{"formula": "tetragonal InBN2", "sg": "P-4m2, No. 115", "xc": "PET-MAD-S 1.6 (machine-learned potential)", "conventional cell volume [Å³]": 39.78, "number of atoms in the cell": 4}
{"formula": "cubic ZnCu6O8", "sg": "Fm-3m, No. 225", "xc": "SevenNet-l3i5 (machine-learned potential)", "unit cell volume [Å³]": 758.5, "number of formula units Z": 4}
{"formula": "tetra-auricupride (AuCu)", "xc": "r²SCAN", "volume of the unit cell (2 atoms) [Å³]": 29.06}
{"formula": "tetragonal Ru6Nb3TaCa2", "sg": "I4mm, No. 107", "xc": "PBEsol", "conventional cell volume [Å³]": 403.4, "number of formula units Z": 2}
{"formula": "rhombohedral Pt4Ca4Si3Ge", "sg": "R3, No. 146", "xc": "MACE-MPA-0 (machine-learned potential)", "volume of the conventional unit cell (hexagonal axes, 36 atoms) [Å³]": 790.2}
{"formula": "rhombohedral GaCu2Ba", "sg": "R-3m, No. 166", "xc": "r2SCAN+rVV10", "volume of the unit cell (hexagonal axes, Z = 3) [Å³]": 265.0}
{"formula": "Heusler InPd2Lu", "xc": "r²SCAN", "unit cell volume [Å³]": 295.8, "number of atoms in the cell": 16}
{"formula": "CrCoIrPdPtZn3", "sg": "P4/nmm", "xc": "r²SCAN", "unit cell volume (32 atoms) [Å³]": 432.3, "volume per atom [Å³]": 13.51}
{"formula": "trigonal AlInAs2", "sg": "P3m1, No. 156", "xc": "MACE-MPA-0 (machine-learned potential)", "unit cell volume [Å³]": 105.5, "number of formula units Z": 1}
{"formula": "cubic Al2TiRu", "sg": "Fm-3m, No. 225", "xc": "PBEsol", "unit-cell volume [Å³]": 228.8, "number of formula units Z": 4}
{"formula": "orthorhombic VMgO3", "sg": "Cmcm, No. 63", "xc": "r²SCAN", "unit cell volume (20 atoms) [Å³]": 277.2}
{"formula": "trigonal TiZnN2", "sg": "P3m1, No. 156", "xc": "r2SCAN+rVV10", "unit cell volume [Å³]": 42.04, "number of formula units Z": 1}
{"formula": "cubic TiSrF6", "sg": "Fm-3m, No. 225", "xc": "r2SCAN+U", "unit-cell volume (Z = 4) [Å³]": 631.0}
{"formula": "CsCl-type PdLi", "sg": "Pm-3m", "xc": "TM", "unit cell volume [Å³]": 25.37, "number of atoms in the cell": 2}
{"formula": "Ti3SnO8", "sg": "P2", "xc": "HSE06", "volume of the unit cell (Z = 1) [Å³]": 126.8, "volume per atom [Å³]": 10.57}
{"formula": "orthorhombic MgLiN", "xc": "r²SCAN", "unit cell volume [Å³]": 123.7, "number of formula units Z": 4}
{"formula": "rhombohedral perovskite AlLaO3", "xc": "revPBE+D3(BJ)", "cell volume V (hexagonal axes, 30 atoms) [Å³]": 327.0, "volume per atom [Å³]": 10.90}
{"formula": "tetragonal VNa4Se4", "sg": "P42/nmc, No. 137", "xc": "r2SCAN+rVV10", "cell volume (18 atoms) [Å³]": 447.8}
{"formula": "trigonal TiHf2C3", "sg": "P-3m1, No. 164", "xc": "PET-OMAD-S (machine-learned potential)", "volume of the conventional unit cell (Z = 1) [Å³]": 68.87, "volume per atom [Å³]": 11.48}
{"formula": "TaRu3AlZn", "sg": "I4/mmm", "xc": "r²SCAN", "unit-cell volume (24 atoms) [Å³]": 340.5}
{"formula": "tetragonal Al2Se3", "sg": "I41md, No. 109", "xc": "HSE06", "unit-cell volume (Z = 4) [Å³]": 558.3}
{"formula": "orthorhombic IrNb", "sg": "Cmcm, No. 63", "xc": "PBEsol", "unit cell volume (Z = 4) [Å³]": 128.4}
{"formula": "hexagonal In2SrAs2", "sg": "P63/mmc, No. 194", "xc": "optB86b-vdW", "conventional cell volume (Z = 2) [Å³]": 284.7}
{"formula": "monoclinic Zn3Mg3Hg4S4Te6", "sg": "Pm, No. 6", "xc": "SevenNet-l3i5+D3(BJ) (machine-learned potential)", "cell volume V (20 atoms) [Å³]": 568.4, "volume per atom [Å³]": 28.42}